Calculated properties

Crystal	Space group	Functional	Result
shandite-type Pd3Pb2Se2	-	PBEsol	cell volume V (hexagonal axes) 439.1 Å³; number of formula units Z 3
ScZrNi2	Cmmm	r2SCAN	unit cell volume 127.8 Å³; number of atoms in the cell 8